DFT results

1. La4Sb2AsP (P2/m): r2SCAN+rVV10 formation energy per atom -1.6 eV per atom
2. NiIrCuGa (Pmmm): r2SCAN meta-GGA ratio of absorption cross-section to particle volume for a small sphere suspended in water at wavelengths of 400 to 700 nm 17 μm²/μm³, ratio of absorption cross-section to particle volume for a small sphere suspended in water at wavelengths of 700 to 1350 nm 5.2 μm²/μm³
3. Hf₃AlC (Pm3̄m): r2SCAN meta-GGA formation energy per atom -0.5 eV per atom
4. Al5O6(BO3) (Cmc21), (011) surface: r2SCAN+rVV10 (remark: may be polar) surface energy γ 1.8 J/m^2
5. MgLu₂GeO₆ (R3), under biaxial strain of -1.2% in the (0001) plane: SevenNet-0 (machine-learned potential) cell volume per atom 11 A^3/atom
6. La₂Cu₃In₅ (Ibam): r2SCAN meta-GGA average QTAIM charge of La 1.48 e, average QTAIM charge of Cu -0.54 e, average QTAIM charge of In -0.27 e
7. SrYCuS₂Se (Cmcm): PET-OMat-S (machine-learned potential) formation energy per atom -1.6 eV per atom
8. AgNb₃O₈ (Ibam), (011) facet, O termination above O and 2 O: r2SCAN meta-GGA calculated surface band gap 1.90 eV
9. Bi₂CuPdO₆ (P2₁/c): r2SCAN+U formation energy relative to the convex hull 63 meV per atom, ρ 8.96 g/cm³, formation energy with SOC -0.908 eV per atom
10. NiScF₆ (R3̄): r2SCAN+U EFG Vzz (Ni) 15.7 ×10²¹ V/m², Ni quadrupolar asymmetry parameter ηQ 0.00, absolute value of eQV_zz/h at the nickel nucleus 61.4 MHz, highest Ni NQR frequency 30.7 MHz, EFG Vzz (Sc) -0.33 ×10²¹ V/m², Sc quadrupolar asymmetry parameter ηQ 0.00
11. amorphous Ta₀.₈₆Nb₀.₁₄O₂.₅: r2SCAN+rVV10 (remark: a learned potential made the glass; this method failed its lab check; its conductivities tend to be low) Allen–Feldman thermal conductivity κAF at 300 K 0.687 W/m-K, thermal diffusivity coefficient at 300 K 0.316 mm²/s
12. NiMn₂Te₄ (Fd3̄m): r2SCAN + spin-orbit coupling Ni orbital moment for magnetization along the a axis 0.083 μB, Mn orbital moment for magnetization along the a axis 0.040 μB, Te orbital moment for magnetization along the a axis 0.012 μB